Calculated properties

CuZnScO3 (R3m) by the study of doping limits (r²SCAN, against HSE06's band edges) => p-type doping limit above the VBM -0.04 eV, n-type pinning energy below the CBM 1.37 eV
CuZn2GaTe4 (I-4) by the study of doping limits (r²SCAN+rVV10, against HSE06's band edges) => p-type doping limit above the VBM 0.06 eV, n-type pinning energy below the CBM 0.72 eV
Li2CdAl4Te8 (C2) by the study of doping limits (r²SCAN+rVV10, against HSE06's band edges) => p-type doping limit above the VBM 0.78 eV, n-type pinning energy below the CBM 0.85 eV, min(n-type doping limit below CBM, p-type doping limit above VBM) 0.78 eV
ordered InSb0.25P0.75 (I-42m) by the study of doping limits (r²SCAN+rVV10, against HSE06's band edges) => p-type doping limit above the VBM -0.41 eV, n-type pinning energy below the CBM -0.84 eV